Simulation summary

formula; symmetry; method; result
rhombohedral Ge₃Si₃N₈; R3; PET-OMAD-S (machine-learned potential); "conventional cell volume (hexagonal axes) 438.3 Å³; number of formula units Z 3"
tetragonal Ta₃MoW₂Al₂; I4mm; r2SCAN; "conventional cell volume 263.7 Å³; number of formula units Z 2"
orthorhombic ScBN₂; Pmm2; rev-vdW-DF2; "conventional cell volume (8 atoms) 81.66 Å³; volume per atom 10.21 Å³"
monoclinic BaNiSn; C2/m; r2SCAN; conventional cell volume (12 atoms) 335.0 Å³